{"compound": "Br5 Cl1 O6 Os3", "space_group": "Fmm2", "system": "ε_[100] = +2%, uniaxial", "method": "rev-vdW-DF2", "calculated energy band gap [eV]": 0.00}